Calculated properties

When Sn2La3Na3Ge in Pmc2_1, No. 26 is calculated with r2SCAN meta-GGA, the shear modulus is 28 GPa and the Young's modulus is 69 GPa.

We ran r2SCAN meta-GGA on Mo2CH in P-3m1 and found that its shear modulus is 111 GPa and its Young's modulus is 292 GPa.

We ran r2SCAN meta-GGA on Rh3P2 in P-4m2, No. 115 and found that its shear modulus is 66 GPa and its Young's modulus is 180 GPa.

When hcp Co in P6_3/mmc, No. 194 is calculated with DFT (PBE), the shear modulus is 105 GPa and the Young's modulus is 270 GPa. In experiments on it, the shear modulus is 76.5 GPa and the Young's modulus is 209 GPa (298 K).